Calculated properties

crystal	space group	case	theory	result	experimental value
Mg3Pt3Al2	#193	-	r²SCAN	states at Fermi level with spin-orbit coupling 0.31 per eV per atom; cohesive energy with spin-orbit coupling 4.29 eV/atom	-
TlBi2O4Br	#123	-	r²SCAN	bulk over shear modulus 3.40; longitudinal sound speed 3.31 km/s; transverse sound speed 1.52 km/s; mean sound speed 1.71 km/s; Debye temperature 196 K; minimum lattice thermal conductivity 0.52 W/(m K)	-
ordered Hg0.5Zn0.5S	#115	-	r²SCAN	mean on site force constant (Hg) 73 N/m; mean on site force constant (Zn) 98 N/m; mean on site force constant (S) 132 N/m	-
TiSi	#123	-	SG4	theoretical band gap 0.00 eV	TiSi (Pnma): band gap = 0 eV (metallic, no gap)
SrCuGa2Al	I-4m2	(100) surface, 8.4 Å film	r2SCAN+SOC	work function 3.75 eV	-
Ba2IrH5	I4mm	-	SOGGA	lowest optical phonon at the zone centre (negative if imaginary) 85.44 cm⁻¹	-
LaAgOS	#100	-	r²SCAN	field gradient Vzz (Ag) 9.59 ×10²¹ V/m²; field gradient's asymmetry (Ag) 0.68; field gradient Vzz (O) 0.59 ×10²¹ V/m²; field gradient's asymmetry (O) 0.17; quadrupole coupling size (O) 0.368 MHz; highest NQR line (O) 0.110 MHz	-
La3Si2O	#15	-	r²SCAN	colour CIELAB (L*) 73; colour CIELAB (a*) -3; colour CIELAB (b*) 1; colour CIELAB (C*) 3	-